Computed values

Compound	Symmetry	Theory	Result
orthorhombic Al1 Se6 Y3	Cmc2$_{1}$	r2SCAN+rVV10 and r2SCAN	second-order elastic constant C$_{44}$ 20.8 GPa; second-order elastic constant C$_{55}$ 24.2 GPa; second-order elastic constant C$_{66}$ 22.5 GPa
hexagonal Co1 Ga1 Ta1	P$\bar{6}$2m	r2SCAN	second-order elastic constant C$_{11}$ 341 GPa; second-order elastic constant C$_{12}$ 131 GPa; second-order elastic constant C$_{13}$ 154 GPa; second-order elastic constant C$_{33}$ 302 GPa; second-order elastic constant C$_{44}$ 135 GPa
triclinic C$_{4}$H$_{9}$NOS$_{2}$	P$\bar{1}$	r2SCAN+rVV10	second-order elastic constant C$_{24}$ -4.5 GPa; second-order elastic constant C$_{25}$ 4.0 GPa; second-order elastic constant C$_{26}$ -1.3 GPa; second-order elastic constant C$_{34}$ 0.2 GPa; second-order elastic constant C$_{35}$ 1.2 GPa; second-order elastic constant C$_{36}$ -3.1 GPa
hexagonal Ag3 Pd3 Sc2	P6$_{3}$/mmc	r2SCAN	second-order elastic constant C$_{11}$ 173 GPa; second-order elastic constant C$_{12}$ 113 GPa; second-order elastic constant C$_{13}$ 93.6 GPa; second-order elastic constant C$_{33}$ 221 GPa; second-order elastic constant C$_{44}$ 43.9 GPa
La3Ag2N	Cmmm	r2SCAN	second-order elastic constant C$_{44}$ 21.2 GPa; second-order elastic constant C$_{55}$ 34.0 GPa; second-order elastic constant C$_{66}$ 21.2 GPa
cubic Ba3 Ni1 Sr1	Pm$\bar{3}$m	r2SCAN	second-order elastic constant C$_{11}$ 24.6 GPa; second-order elastic constant C$_{12}$ 9.5 GPa; second-order elastic constant C$_{44}$ 10.0 GPa
hexagonal Ag1 As2 Cu1 Sr2	P$\bar{6}$m2	r2SCAN	second-order elastic constant C$_{11}$ 138 GPa; second-order elastic constant C$_{12}$ 46.1 GPa; second-order elastic constant C$_{13}$ 26.7 GPa; second-order elastic constant C$_{33}$ 81.0 GPa; second-order elastic constant C$_{44}$ 33.4 GPa
TiCo2Ir	P4/mmm	r2SCAN	second-order elastic constant C$_{11}$ 291 GPa; second-order elastic constant C$_{12}$ 230 GPa; second-order elastic constant C$_{13}$ 161 GPa; second-order elastic constant C$_{33}$ 262 GPa; second-order elastic constant C$_{44}$ 150 GPa; second-order elastic constant C$_{66}$ 148 GPa
rhombohedral Ni5 Sn5 Ta1 Ti4	R3m	r2SCAN	second-order elastic constant C$_{11}$ 244 GPa; second-order elastic constant C$_{12}$ 90.5 GPa; second-order elastic constant C$_{13}$ 92.7 GPa; second-order elastic constant C$_{33}$ 241 GPa; second-order elastic constant C$_{44}$ 79.7 GPa; second-order elastic constant C$_{14}$ 4.4 GPa
tetragonal Br5 Rb2 S1 Ta1	I4mm	r2SCAN+rVV10	second-order elastic constant C$_{11}$ 36.3 GPa; second-order elastic constant C$_{12}$ 6.3 GPa; second-order elastic constant C$_{13}$ 12.5 GPa; second-order elastic constant C$_{33}$ 24.6 GPa; second-order elastic constant C$_{44}$ 11.6 GPa; second-order elastic constant C$_{66}$ 4.9 GPa
rhombohedral Pt3 Sr1	R$\bar{3}$m	r2SCAN	second-order elastic constant C$_{11}$ 229 GPa; second-order elastic constant C$_{12}$ 108 GPa; second-order elastic constant C$_{13}$ 104 GPa; second-order elastic constant C$_{33}$ 265 GPa; second-order elastic constant C$_{44}$ 60.8 GPa; second-order elastic constant C$_{14}$ 12.6 GPa
orthorhombic Al2 Au3 Ca2	Cmcm	r2SCAN	second-order elastic constant C$_{44}$ 13.7 GPa; second-order elastic constant C$_{55}$ 52.8 GPa; second-order elastic constant C$_{66}$ 5.6 GPa
TaPd8Au2	C2/m	r2SCAN	second-order elastic constant C$_{44}$ 87.3 GPa; second-order elastic constant C$_{55}$ 51.4 GPa; second-order elastic constant C$_{66}$ 86.2 GPa; second-order elastic constant C$_{15}$ -18.6 GPa; second-order elastic constant C$_{25}$ -0.9 GPa; second-order elastic constant C$_{35}$ 17.2 GPa
monoclinic Ca5 Mg2 Sr5	C2/m	r2SCAN	second-order elastic constant C$_{46}$ 0.1 GPa
Ag2SbPS4	Cm	r2SCAN	second-order elastic constant C$_{46}$ -1.6 GPa
C12H20N12Na2NiO18	P-1	r2SCAN+rVV10	second-order elastic constant C$_{44}$ 30.9 GPa; second-order elastic constant C$_{55}$ 18.1 GPa; second-order elastic constant C$_{66}$ 9.9 GPa; second-order elastic constant C$_{14}$ 0.4 GPa; second-order elastic constant C$_{15}$ 0.4 GPa; second-order elastic constant C$_{16}$ 1.7 GPa
monoclinic K3 Na1 O8 W2	C2/c	r2SCAN	second-order elastic constant C$_{11}$ 44.8 GPa; second-order elastic constant C$_{12}$ 26.0 GPa; second-order elastic constant C$_{13}$ 8.6 GPa; second-order elastic constant C$_{22}$ 57.6 GPa; second-order elastic constant C$_{23}$ 15.5 GPa; second-order elastic constant C$_{33}$ 80.6 GPa
Y3Ag2Si4	C2/m	r2SCAN	second-order elastic constant C$_{46}$ -7.9 GPa
hexagonal Hf4 In1 N3	P6$_{3}$/mmc	r2SCAN	second-order elastic constant C$_{11}$ 369 GPa; second-order elastic constant C$_{12}$ 114 GPa; second-order elastic constant C$_{13}$ 128 GPa; second-order elastic constant C$_{33}$ 306 GPa; second-order elastic constant C$_{44}$ 131 GPa
orthorhombic C$_{3}$H$_{8}$ON$_{2}$	Fdd2	r2SCAN+rVV10	second-order elastic constant C$_{44}$ 0.1 GPa; second-order elastic constant C$_{55}$ 1.2 GPa; second-order elastic constant C$_{66}$ 0.0 GPa
monoclinic Fe1 Mn1 O6 Y2	P2$_{1}$/c	r2SCAN+U	second-order elastic constant C$_{11}$ 289 GPa; second-order elastic constant C$_{12}$ 134 GPa; second-order elastic constant C$_{13}$ 122 GPa; second-order elastic constant C$_{22}$ 273 GPa; second-order elastic constant C$_{23}$ 121 GPa; second-order elastic constant C$_{33}$ 296 GPa
HfTaTe4	C2/m	r2SCAN+rVV10	second-order elastic constant C$_{44}$ 27.1 GPa; second-order elastic constant C$_{55}$ 19.7 GPa; second-order elastic constant C$_{66}$ 23.0 GPa; second-order elastic constant C$_{15}$ -2.8 GPa; second-order elastic constant C$_{25}$ -5.4 GPa; second-order elastic constant C$_{35}$ -14.8 GPa
monoclinic Au2 Pd8 Te1	C2/m	r2SCAN	second-order elastic constant C$_{11}$ 247 GPa; second-order elastic constant C$_{12}$ 140 GPa; second-order elastic constant C$_{13}$ 118 GPa; second-order elastic constant C$_{22}$ 192 GPa; second-order elastic constant C$_{23}$ 151 GPa; second-order elastic constant C$_{33}$ 237 GPa
Sc2Zr5O13	R3	r2SCAN	second-order elastic constant C$_{15}$ -24.0 GPa
orthorhombic Er1 Ga4 Ni1	Cmcm	r2SCAN	second-order elastic constant C$_{11}$ 175 GPa; second-order elastic constant C$_{12}$ 51.9 GPa; second-order elastic constant C$_{13}$ 85.8 GPa; second-order elastic constant C$_{22}$ 194 GPa; second-order elastic constant C$_{23}$ 61.0 GPa; second-order elastic constant C$_{33}$ 149 GPa
triclinic C$_{16}$H$_{15}$N$_{3}$	P$\bar{1}$	r2SCAN+rVV10	second-order elastic constant C$_{45}$ -1.9 GPa; second-order elastic constant C$_{46}$ 0.7 GPa; second-order elastic constant C$_{56}$ -2.1 GPa
monoclinic Bi3 La4 N2	C2/m	r2SCAN+rVV10	second-order elastic constant C$_{11}$ 55.6 GPa; second-order elastic constant C$_{12}$ 47.1 GPa; second-order elastic constant C$_{13}$ 22.6 GPa; second-order elastic constant C$_{22}$ 65.3 GPa; second-order elastic constant C$_{23}$ 24.3 GPa; second-order elastic constant C$_{33}$ 53.1 GPa
orthorhombic Ga11 Y3	Immm	r2SCAN	second-order elastic constant C$_{44}$ 41.7 GPa; second-order elastic constant C$_{55}$ 42.7 GPa; second-order elastic constant C$_{66}$ 43.1 GPa
orthorhombic Ba1 Mo1 N4 Sr2	Pmn2$_{1}$	r2SCAN	second-order elastic constant C$_{44}$ 28.5 GPa; second-order elastic constant C$_{55}$ 35.7 GPa; second-order elastic constant C$_{66}$ 13.2 GPa
orthorhombic As1 Sc1 Zr2	Cmcm	r2SCAN	second-order elastic constant C$_{44}$ 51.6 GPa; second-order elastic constant C$_{55}$ 89.9 GPa; second-order elastic constant C$_{66}$ 47.4 GPa
monoclinic Ga1 Ge2 Na1 O6	C2/c	r2SCAN	second-order elastic constant C$_{44}$ 67.4 GPa; second-order elastic constant C$_{55}$ 35.0 GPa; second-order elastic constant C$_{66}$ 53.6 GPa; second-order elastic constant C$_{15}$ 30.6 GPa; second-order elastic constant C$_{25}$ 21.5 GPa; second-order elastic constant C$_{35}$ 12.3 GPa
triclinic Co1 Cu1 O12 V4	P1	r2SCAN+U	second-order elastic constant C$_{45}$ 0.4 GPa; second-order elastic constant C$_{46}$ -0.7 GPa; second-order elastic constant C$_{56}$ -0.2 GPa